{"compound": "GaTe1−xSex (x = 0.886)", "space_group": "P63/mmc, hexagonal", "system": "randomly substituted solid solution", "method": "r2SCAN+rVV10", "mean nearest-neighbor Ga–Te bond distance [Å]": 2.63, "mean nearest-neighbor Ga–Se bond distance [Å]": 2.46}